HSE06 predicts that W on In's site next to interstitial H in InGaZnO4 [P2/m] (an ordered alloy) (remark: W_In–H_i(+4) may not be converged) has a spin magnetic moment in the +4 charge state of 0 μB.
HSE06 predicts that fluorine incorporated on the oxygen sublattice neighboring an oxygen vacancy defect (F_O–v_O) in zircon-type ZrSiO4 has a spin magnetic moment in the +3 charge state of 0 μB, a spin magnetic moment in the +1 charge state of 0 μB, a spin magnetic moment in the -1 charge state of 0 μB and a spin magnetic moment in the -2 charge state of 1 μB.
HSE06 gives calcium incorporated on the gallium sublattice neighboring a gallium self-interstitial (Ca_Ga–Ga_i) in gallium nitride a spin magnetic moment in the +2 charge state of 0 μB and a spin magnetic moment in the 0 charge state of 0 μB.
HSE06 gives aluminum incorporated on the zinc sublattice neighboring hydrogen at an interstitial site (Al_Zn–H_i) in zinc oxide a spin magnetic moment in the +2 charge state of 0 μB.
HSE06 gives Y on Hf's site in HfO2 [Pca21] (remark: the host may rearrange around Y_Hf(+1)) a spin magnetic moment in the +1 charge state of 2 μB.
HSE06 gives C on Si's site next to Zr on Si's site in alpha-quartz SiO2 [P3221] (remark: C_Si–Zr_Si(-2) has rearranged away from the named sites; the host may rearrange around C_Si–Zr_Si(-2)) a spin magnetic moment in the -2 charge state of 0 μB.
HSE06 predicts that Si on Al's site next to a vacancy of Al in alpha-Al2O3 [R-3c] (remark: Si_Al–v_Al(-4) may not be converged; Si_Al–v_Al can rearrange into a lower defect) has a spin magnetic moment in the -4 charge state of 0 μB.
HSE06 gives La on Zr's site next to Mg on Zr's site in monoclinic ZrO2 [P21/c] (remark: the host may rearrange around La_Zr–Mg_Zr(-1)) a spin magnetic moment in the -1 charge state of 0 μB.